DFT-PBEsol gives O3-ScNaO2 in No. 166 (2 GPa) (remark: doubtful; without LO-TO splitting) a highest-frequency Γ mode without LO–TO splitting of 538 cm-1.